Pu3PbTl2O12 [P-1, No. 2] / r2SCAN+U / electric field gradient Vzz at Tl: -8.60 ×10²¹ V/m² / EFG asymmetry parameter η at the Tl site: 0.56 / electric field gradient Vzz at Pb: -16.5 ×10²¹ V/m² / EFG asymmetry parameter η at the Pb site: 0.26
SnZr3O8 [P-43m, No. 215] / r2SCAN meta-GGA (remark: signs depend on the cell's orientation) / piezoelectric stress coefficient e14: 1.95 C/m2
P-6m2 WC(11-20) on I-42d AgGaTe2(101) / r2SCAN+rVV10 / minimum interfacial distance: 2.02 angstrom / interface dipole potential: -0.0648 eV
LaAl5 [P6/mmm] / r2SCAN meta-GGA / imaginary part of the dielectric constant due to interband transitions at 0.5 eV: 81 / imaginary part of the dielectric constant due to interband transitions at 0.75 eV: 70 / imaginary part of the dielectric constant due to interband transitions at 1 eV: 70 / imaginary part of the dielectric constant due to interband transitions at 1.25 eV: 51 / imaginary part of the dielectric constant due to interband transitions at 1.5 eV: 39 / imaginary part of the dielectric constant due to interband transitions at 2 eV: 26
Ga2RhMg3 [Immm, No. 71], ε_[100] = -1%, uniaxial / r2SCAN meta-GGA / average DOS within approximately ±0.2 eV of the Fermi level: 0.438 states/eV per atom
ZnMg3O4 [Pm-3m, No. 221], O-site N (NO), 3d position, fractional coordinates 0.5, 0, 0 / r2SCAN with HSE06 band edges / FWHM at 300 K of the luminescence from electron capture by a centre of charge 0: 0.62 eV
Ba2GdCmO6 [Fm-3m, No. 225] / r2SCAN meta-GGA / partial DOS of Ba 5d states at EF per eV and Ba atom: 0.001 / partial DOS of Gd 5d states at EF per eV and Gd atom: 0.036 / partial DOS of Gd 4f states at EF per eV and Gd atom: 0.039 / Cm-6d N(EF) in states per eV per Cm atom: 0.006 / Cm-5f N(EF) in states per eV per Cm atom: 0.57 / partial DOS of O 2p states at EF per eV and O atom: 0.14
In2GaLaO6 [R-3, No. 148] / GW (G0W0 from r2SCAN) / calculated bandgap energy: 4.23 eV
VAgLi2S3Se [Cm, No. 8] / DFT-LDA / mean atomic volume: 24.2 Å³/atom
Pt3Y2Si [Pc, No. 7] / r2SCAN meta-GGA / ρ: 11.34 g/cm^3 / formation energy ΔEcp relative to the most competing phases: 87 meV atom⁻¹ / cohesion energy: 6.21 eV/atom / Fermi-level density of states: 0.49 per eV per atom
BaAl2H8 [R-3m] / r2SCAN+SOC / r2SCAN+SOC band gap: 4.27 eV
OsPb2Tl2O6 [C2/m, No. 12] / r2SCAN meta-GGA / net magnetization: 0.18 μB per atom